Q: What does r2SCAN+rVV10 give for the (0001) surface of GaSnS3Cl (R-3, No. 148)?
A: The semilocal ionisation potential IP = E_vac − E_V is 8.05 eV and the surface EA (semi-local DFT) is 5.97 eV.

Q: What does r2SCAN+rVV10 give for the (010) surface of La2MgSiN4 (P21/m, No. 11)?
A: The semilocal ionisation potential IP = E_vac − E_V is 5.44 eV and the surface EA (semi-local DFT) is 4.00 eV.